Calculated properties

crystal; space group; method; magnetic moment per formula unit [μB]
magnesium thioaluminate (MgAl2S4); #166; GGA-PBE; 0.00